DFT results

compound & symmetry & method & effective valence band density of states (300 K) [cm⁻³] & VB1–VB2 splitting in the spin channel of the VBM [eV] & absolute VBM↑–VBM↓ separation [eV] \\
\hline
Cl6 Cs1 Li1 Os1 & P312 & r2SCAN+rVV10 & 4.8e+20 & 1.80 & 0.51 \\